Calculations on a two-dimensional (2D) nanosheet of Hg2GeO4 [Fddd] (2 layers) with PBE+D3(BJ) (remark: doubtful) yield a cleavage energy of 0.62 J/m².
Calculations on a sheet of SbP2 [P21/m] (1 layer) with PBE+D3(BJ) yield a cleavage energy of 0.93 J/m².